| crystal | symmetry | system | experimental value | theory | result |
|---|---|---|---|---|---|
| TaTiC2 | R3m | - | - | PBEsol | formation energy -0.14 eV per atom |
| Li2GeWO6 | R3 | gap: G0W0 | - | the Bethe-Salpeter equation (on r²SCAN's bands, from G0W0's gap) | calculated photon energy of the first bright exciton (counted from G0W0's gap) 4.07 eV |
| carbon | R-3m | -3% biaxial strain in the (0001) plane | unstrained C (phase not stated): density = 3.52 g/cm³ (denser of two forms listed) | rev-vdW-DF2 | lattice constant a 2.391 Å; lattice constant c 20.27 Å; density 2.385 g/cm³; mean distance to the nearest neighbour 1.380 Å; shortest distance from C to its first shell of neighbours 1.380 Å; longest distance from C to its first shell of neighbours 1.380 Å |
| Na2LiGaH6 | Fm-3m | - | - | PBEsol | calculated band gap 0.51 eV |